Simulation summary

double perovskite Sr₂SmSbO₆, magnesium-on-samarium substitution
functional: r²SCAN with HSE06 band edges
spectral width of the emission at T = 300 K (e⁻ capture, initial q = 0): 0.70 eV